Simulation summary

At the r2SCAN+D3(BJ)-ATM level, YLuO4 (C2/m, No. 12) (remark: doubtful: it includes the strain energy of another functional's geometry) shows an energy of mixing from YO2 and LuO2 in the C2/m structure of 2.491 meV/atom.